First-principles data

* trigonal Ag2 Cu1 Ti1 [P3m1]: GGA-PBEsol wavenumber of the lowest-lying optical phonon at the Brillouin zone centre (negative if imaginary) 55.06 cm-1
* cristobalite-type BAsO4 [I-4], at 2.5 GPa: GGA-PBEsol wavenumber of the lowest-lying optical phonon at the Brillouin zone centre (negative if imaginary) 217.3 cm-1, orientation-averaged phonon thermal conductivity at room temperature 36.46 W/mK, phonon thermal conductivity perpendicular to the c-axis at room temperature 37.85 W/mK, lattice thermal conductivity parallel to c (300 K) 33.70 W/mK, direction-averaged lattice contribution to the thermal conductivity at room temperature with every element isotopically pure 36.57 W/mK
* Ti2MoNi [Fm-3m]: PET-OMAD-S (machine-learned potential) wavenumber of the lowest-lying optical phonon at the Brillouin zone centre (negative if imaginary) 204.7 cm-1
* wurtzite ZnTe [P63mc], at 3 GPa: GGA-PBEsol wavenumber of the lowest-lying optical phonon at the Brillouin zone centre (negative if imaginary) 32.71 cm-1, orientation-averaged phonon thermal conductivity at room temperature 15.82 W/mK, phonon thermal conductivity perpendicular to the c-axis at room temperature 15.56 W/mK, direction-averaged lattice contribution to the thermal conductivity at room temperature with every element isotopically pure 16.59 W/mK [measured: ZnTe (F-43m) at ambient pressure: thermal conductivity 0.18 W/(cm K) (300 K, lattice part); ZnTe (cubic, F-43m) at ambient pressure: thermal conductivity 0.18 W/(cm K) (300 K)]
* ZrVN [P4/nmm]: GGA-PBEsol wavenumber of the lowest-lying optical phonon at the Brillouin zone centre (negative if imaginary) 175.5 cm-1, phonon-induced electrical resistivity parallel to the basal plane at room temperature 13.21 micro-ohm cm, c-axis electron-phonon resistivity at room temperature 17.66 micro-ohm cm, λ 0.332, mean free path le of conduction electrons at room temperature 8.986 nm
* trigonal Ag1 Au1 Ge2 Pd2 [P3m1]: MACE-MPA-0 (machine-learned potential) wavenumber of the lowest-lying optical phonon at the Brillouin zone centre (negative if imaginary) 51.06 cm-1
* tetragonal Hf1 N4 W2 Zr1 [I-4m2]: GGA-PBEsol wavenumber of the lowest-lying optical phonon at the Brillouin zone centre (negative if imaginary) -194.8 cm-1
* ScYN2 [R3m]: GGA-PBEsol wavenumber of the lowest-lying optical phonon at the Brillouin zone centre (negative if imaginary) 111.8 cm-1, average electronic part of the relative permittivity 6.805, orientationally averaged refractive index in the long-wavelength limit 2.609, optical birefringence (extraordinary minus ordinary) -0.023
* tetragonal Al2 Ru1 [I4/mmm]: GGA-PBEsol wavenumber of the lowest-lying optical phonon at the Brillouin zone centre (negative if imaginary) 253.7 cm-1
* tetragonal Pt2Si, at 5 GPa: GGA-PBEsol wavenumber of the lowest-lying optical phonon at the Brillouin zone centre (negative if imaginary) 146.2 cm-1
* tetragonal Ge2 Si2 Ti1 W1 [P4mm]: GGA-PBEsol wavenumber of the lowest-lying optical phonon at the Brillouin zone centre (negative if imaginary) 132.0 cm-1, phonon-induced electrical resistivity parallel to the basal plane at room temperature 16.19 micro-ohm cm, c-axis electron-phonon resistivity at room temperature 24.04 micro-ohm cm, λ 0.317, mean free path le of conduction electrons at room temperature 9.541 nm
* tetragonal B1 In1 N2 [P-4m2]: LDA wavenumber of the lowest-lying optical phonon at the Brillouin zone centre (negative if imaginary) 249.8 cm-1
* MoTiGe2Si2 [F222]: PET-MAD-S 1.6 (machine-learned potential) wavenumber of the lowest-lying optical phonon at the Brillouin zone centre (negative if imaginary) 127.1 cm-1
* TlInS2-II [R-3m]: GGA-PBEsol wavenumber of the lowest-lying optical phonon at the Brillouin zone centre (negative if imaginary) 46.76 cm-1, orientation-averaged phonon thermal conductivity at room temperature 1.261 W/mK, phonon thermal conductivity perpendicular to the c-axis at room temperature 1.361 W/mK, direction-averaged lattice contribution to the thermal conductivity at room temperature with every element isotopically pure 1.262 W/mK
* trigonal Al1 Cu1 Pt2 [P3m1]: r²SCAN wavenumber of the lowest-lying optical phonon at the Brillouin zone centre (negative if imaginary) 50.68 cm-1
* hexagonal Ag1 In1 [P-6m2]: PBE+D3 wavenumber of the lowest-lying optical phonon at the Brillouin zone centre (negative if imaginary) 70.50 cm-1
* tetragonal C1 Hf1 N1 Ti1 [P4/mmm]: r²SCAN wavenumber of the lowest-lying optical phonon at the Brillouin zone centre (negative if imaginary) 224.1 cm-1
* trigonal Ga1 N3 Sc1 Y1 [P3m1]: GGA-PBEsol wavenumber of the lowest-lying optical phonon at the Brillouin zone centre (negative if imaginary) 94.18 cm-1, average electronic part of the relative permittivity 9.777, orientationally averaged refractive index in the long-wavelength limit 3.127
* tetragonal Al1 Ru2 Ta1 [P4/mmm]: MACE-MPA-0 (machine-learned potential) wavenumber of the lowest-lying optical phonon at the Brillouin zone centre (negative if imaginary) 136.3 cm-1
* tetragonal Mg1 Se1 Sn1 Te1 [P4/mmm]: PET-MAD-S 1.6 (machine-learned potential) wavenumber of the lowest-lying optical phonon at the Brillouin zone centre (negative if imaginary) -108.1 cm-1
* trigonal Al2 Cd1 Hf1 O6 [P-3m1], +1.5% biaxial strain in the (0001) plane: GGA-PBE wavenumber of the lowest-lying optical phonon at the Brillouin zone centre (negative if imaginary) 74.59 cm-1, average electronic part of the relative permittivity 4.281
* AlGa2P2As [I-4m2]: GGA-PBEsol wavenumber of the lowest-lying optical phonon at the Brillouin zone centre (negative if imaginary) 80.73 cm-1, average electronic part of the relative permittivity 10.60, orientation-averaged phonon thermal conductivity at room temperature 27.44 W/mK, phonon thermal conductivity perpendicular to the c-axis at room temperature 31.09 W/mK, direction-averaged lattice contribution to the thermal conductivity at room temperature with every element isotopically pure 27.89 W/mK, orientationally averaged refractive index in the long-wavelength limit 3.255
* tetragonal Mo1 W2 [I4/mmm]: GGA-PBE wavenumber of the lowest-lying optical phonon at the Brillouin zone centre (negative if imaginary) 145.1 cm-1
* zinc-blende SiGe [F-43m], -2.4% biaxial strain in the (001) plane: PET-OMat-S (machine-learned potential) wavenumber of the lowest-lying optical phonon at the Brillouin zone centre (negative if imaginary) 410.8 cm-1, orientation-averaged phonon thermal conductivity at room temperature 118.5 W/mK, phonon thermal conductivity perpendicular to the c-axis at room temperature 114.8 W/mK, lattice thermal conductivity parallel to c (300 K) 125.8 W/mK, direction-averaged lattice contribution to the thermal conductivity at room temperature with every element isotopically pure 161.5 W/mK